Calculated properties

r²SCAN+SOC gives conduction electrons in BaLaGaO₄ (#19) a highest power factor normalised by the relaxation time at 300 K of 8.7 ×10¹⁰ W/(m K² s), a highest power factor normalised by the relaxation time at 600 K of 19 ×10¹⁰ W/(m K² s) and a highest power factor normalised by the relaxation time at 900 K of 23 ×10¹⁰ W/(m K² s).